{"formula": "CuSc3N2S2", "sg": "P-4m2", "xc": "GGA-PBEsol", "unit-cell volume [Å³]": 131.0, "number of formula units Z": 1, "volume per atom [Å³]": 16.38}